TmNaSe2 (space group R-3m, No. 166) | r²SCAN | total magnetic moment per atom: 0.50 μ_B/atom
CaSr4Te5 (space group I4/mmm, No. 139), electrons as charge carriers | HSE06 + spin-orbit coupling | Seebeck coefficient at 300 K and a carrier concentration of 1e+18 cm⁻³: -478 uV/K | Seebeck coefficient at 300 K and a carrier concentration of 1e+19 cm⁻³: -283 uV/K | Seebeck coefficient at 300 K and a carrier concentration of 1e+20 cm⁻³: -107 uV/K | Seebeck coefficient at 300 K and a carrier concentration of 1e+21 cm⁻³: -26 uV/K
Zn–Ga–W–O glass (24 at.% Zn, 8 at.% Ga, 8 at.% W and 60 at.% O) | r²SCAN (remark: a learned potential made the glass) | static relative permittivity: 15.1
Tl3Mn2SbSe6 (space group C2/m) | HSE | calculated Eg: 0.00 eV
Sc8As4S3 (space group C2/m, No. 12) | phonons alone in r2SCAN, at 300 K | electron mean free path λ at 300 K (r2SCAN): 5.9 nm
Ca4Li3CsBr12 (space group Im-3, No. 204) | r2SCAN+rVV10 | ηQ(Ca): 0.00 | size of the Ca NMR quadrupolar coupling CQ: 0.387 MHz | max. NQR freq. (Ca): 0.083 MHz | Vzz(Br): -8.14 ×10²¹ V/m² | ηQ(Br): 0.65 | size of the Br NMR quadrupolar coupling CQ: 60.8 MHz
La3AgAu (space group Cmcm) | r²SCAN | DOS at EF with SOC: 0.86 per eV per atom
AlBeSm3O7 (space group P63, No. 173) | r²SCAN (remark: 4f moments left out) | total magnetic moment per atom: 0.00 μ_B/atom
Ta2PuRb2O7 (space group I4/mmm, No. 139) | r2SCAN+U | total magnetic moment per atom: 0.45 μ_B/atom
Sr2MgGe2O7 (space group P-421m) | r²SCAN | Fröhlich binding energy for electrons: 128 meV
Bi2Mo3O12 (space group P21/c) | r²SCAN | elastic tensor component C46: -0.6 GPa
AlPt2Y (space group Pnma, No. 62) | r²SCAN | imaginary part of the interband dielectric function at 3 eV: 13 | imaginary part of the interband dielectric function at 5 eV: 6.2
C8H8N2S (space group P-1, No. 2) | r2SCAN+rVV10 | average net Bader charge per C atom: 0.20 e | average net Bader charge per H atom: 0.08 e | average net Bader charge per N atom: -1.28 e | average net Bader charge per S atom: 0.33 e
Bi2PrO4Cl (space group P4/mmm, No. 123), hole transport | HSE | Seebeck coefficient at 300 K and a carrier concentration of 1e+18 cm⁻³: 577 uV/K | Seebeck coefficient at 300 K and a carrier concentration of 1e+19 cm⁻³: 379 uV/K | Seebeck coefficient at 300 K and a carrier concentration of 1e+20 cm⁻³: 192 uV/K | Seebeck coefficient at 300 K and a carrier concentration of 1e+21 cm⁻³: 61 uV/K
Au2Pd3Mg (space group Cmmm, No. 65) | r²SCAN | CIE 1976 lightness: 81 | CIELAB a*: 1 | b* value: 5 | CIELAB chroma: 5
Ir6Ru3Ni2 (space group P-1, No. 2) | r²SCAN | N(EF): 1.03 per eV per atom
CuZn/ZnO(0001) interface | r²SCAN | specific interfacial energy: 1.11 J m⁻²
Sn5Ge3Si4 (space group P3m1, No. 156), neutral tin vacancy (site 5 of 5), cell size N_atoms = 36 | r²SCAN (remark: doubtful: a label or description may not fit the structure that was computed) | average outward movement of the atoms coordinating the defect site: -0.779 Å
ScTi2N2 (space group Immm) | r²SCAN | Vzz(Sc): 3.56 ×10²¹ V/m² | ηQ(Sc): 0.07 | size of the Sc NMR quadrupolar coupling CQ: 19.0 MHz | max. NQR freq. (Sc): 4.06 MHz | Vzz(Ti): -4.27 ×10²¹ V/m² | ηQ(Ti): 0.56
crystalline NbTaC2 on an a-Al2O3 substrate, with 7 O/nm² at the interface | r²SCAN (remark: a learned potential made the glass; this method failed its lab check) | effective workfunction Φ_eff: 4.602 eV
WZr2B6 (space group P6/mmm, No. 191) | r²SCAN | magnetic moment on the tungsten atom: 0.31 μ_B
GaSc3Si2 (space group Immm, No. 71) | GGA-PBEsol | density of states N(E) averaged over approximately EF ± 0.4 eV: 0.542 states/eV per atom | maximum zone-centre vibrational frequency of the computational cell: 341.4 cm^-1
Co3FeZr4 (space group I4/mmm, No. 139) | r²SCAN | per-atom electron population of the occupied Zr(4d) states: 3.2 | occupied Zr 4d band center relative to the Fermi level: -2.33 eV | per-atom electron population of the occupied Fe(3d) states: 6.9 | occupied Fe 3d band center relative to the Fermi level: -1.65 eV | per-atom electron population of the occupied Co(3d) states: 7.8 | occupied Co 3d band center relative to the Fermi level: -2.37 eV
δ-Er2S3 | HSE (remark: 4f levels left out) | calculated Eg^dir: 2.30 eV; vs experiment: band gap = 2.58 eV (monoclinic, single crystal)